{"formula": "NiPd2", "sg": "P4/mmm", "xc": "PBEsol+DMFT at 600 K with a fixed double counting", "DMFT magnetic-ion character of the band-edge states (lesser of the two edge values, 0 if there is no gap or a broad band defines it) [%]": 0.00, "electronic heat capacity coefficient by DMFT [mJ/(mol K²)]": 33.3}
{"formula": "Si2TiZr", "sg": "Pmn21, #31", "xc": "r²SCAN+DMFT at 600 K with a fixed double counting", "DMFT magnetic-ion character of the band-edge states (lesser of the two edge values, 0 if there is no gap or a broad band defines it) [%]": 0.00, "electronic heat capacity coefficient by DMFT [mJ/(mol K²)]": 2.528}
{"formula": "Zr2TaC2", "sg": "C2/c", "xc": "r²SCAN+DMFT at 600 K with a fixed double counting", "DMFT magnetic-ion character of the band-edge states (lesser of the two edge values, 0 if there is no gap or a broad band defines it) [%]": 0.00, "electronic heat capacity coefficient by DMFT [mJ/(mol K²)]": 4.05}
{"formula": "CoPt2", "sg": "Immm, #71", "case": "double counting: fixed, bands: pbesol, kelvin: 600", "xc": "PBEsol+DMFT at 600 K with a fixed double counting", "DMFT magnetic-ion character of the band-edge states (lesser of the two edge values, 0 if there is no gap or a broad band defines it) [%]": 0.00, "electronic heat capacity coefficient by DMFT [mJ/(mol K²)]": 44.4}
{"formula": "Hf2VC3", "sg": "Immm", "xc": "PBEsol+DMFT at 600 K with a fixed double counting", "DMFT magnetic-ion character of the band-edge states (lesser of the two edge values, 0 if there is no gap or a broad band defines it) [%]": 0.00, "electronic heat capacity coefficient by DMFT [mJ/(mol K²)]": 6.36}
{"formula": "Al6FeRh5", "sg": "P-3m1, #164", "case": "double counting: fixed, bands: pbesol, kelvin: 600", "xc": "PBEsol+DMFT at 600 K with a fixed double counting", "DMFT magnetic-ion character of the band-edge states (lesser of the two edge values, 0 if there is no gap or a broad band defines it) [%]": 0.00, "electronic heat capacity coefficient by DMFT [mJ/(mol K²)]": 7.9}
{"formula": "As2NiZr2", "sg": "P63/mmc, #194", "xc": "PBEsol+DMFT at 600 K with a fixed double counting", "DMFT magnetic-ion character of the band-edge states (lesser of the two edge values, 0 if there is no gap or a broad band defines it) [%]": 0.00, "electronic heat capacity coefficient by DMFT [mJ/(mol K²)]": 1.855}
{"formula": "Al3Co2", "sg": "P-3m1, #164", "case": "double counting: fixed, bands: pbesol, kelvin: 600", "xc": "PBEsol+DMFT at 600 K with a fixed double counting", "DMFT magnetic-ion character of the band-edge states (lesser of the two edge values, 0 if there is no gap or a broad band defines it) [%]": 0.00, "electronic heat capacity coefficient by DMFT [mJ/(mol K²)]": 13.90}
{"formula": "TaNiTe2", "sg": "Pmna", "xc": "PBEsol+DMFT at 600 K with a fixed double counting", "DMFT magnetic-ion character of the band-edge states (lesser of the two edge values, 0 if there is no gap or a broad band defines it) [%]": 0.00, "electronic heat capacity coefficient by DMFT [mJ/(mol K²)]": 4.68}
{"formula": "C3TiV2", "sg": "C2/m, #12", "xc": "r²SCAN+DMFT at 600 K with a fixed double counting", "DMFT magnetic-ion character of the band-edge states (lesser of the two edge values, 0 if there is no gap or a broad band defines it) [%]": 0.00, "electronic heat capacity coefficient by DMFT [mJ/(mol K²)]": 7.68}
{"formula": "LiNbFeAl", "sg": "F-43m", "case": "double counting: fixed, bands: r2scan, kelvin: 600", "xc": "r²SCAN+DMFT at 600 K with a fixed double counting", "DMFT magnetic-ion character of the band-edge states (lesser of the two edge values, 0 if there is no gap or a broad band defines it) [%]": 0.00, "electronic heat capacity coefficient by DMFT [mJ/(mol K²)]": 13.2}
{"formula": "Cr3Mn2", "sg": "I4/mmm, #139", "xc": "r²SCAN+DMFT at 600 K with a fixed double counting", "DMFT magnetic-ion character of the band-edge states (lesser of the two edge values, 0 if there is no gap or a broad band defines it) [%]": 0.00, "electronic heat capacity coefficient by DMFT [mJ/(mol K²)]": 37.0}
{"formula": "C4Ta3Zr", "sg": "I4/mmm, #139", "xc": "r²SCAN+DMFT at 600 K with a fixed double counting", "DMFT magnetic-ion character of the band-edge states (lesser of the two edge values, 0 if there is no gap or a broad band defines it) [%]": 0.00, "electronic heat capacity coefficient by DMFT [mJ/(mol K²)]": 5.6}
{"formula": "iron disilicide (FeSi2)", "sg": "Fm-3m, #225", "xc": "PBEsol+DMFT at 600 K with a fixed double counting", "DMFT magnetic-ion character of the band-edge states (lesser of the two edge values, 0 if there is no gap or a broad band defines it) [%]": 0.00, "electronic heat capacity coefficient by DMFT [mJ/(mol K²)]": 9.3}
{"formula": "B4CoMn3", "sg": "Pm, #6", "xc": "PBEsol+DMFT at 600 K with a fixed double counting", "DMFT magnetic-ion character of the band-edge states (lesser of the two edge values, 0 if there is no gap or a broad band defines it) [%]": 0.00, "electronic heat capacity coefficient by DMFT [mJ/(mol K²)]": 62.96}
{"formula": "Ti3Sn", "sg": "Cmcm", "xc": "PBEsol+DMFT at 600 K with a fixed double counting", "DMFT magnetic-ion character of the band-edge states (lesser of the two edge values, 0 if there is no gap or a broad band defines it) [%]": 0.00, "electronic heat capacity coefficient by DMFT [mJ/(mol K²)]": 10.96}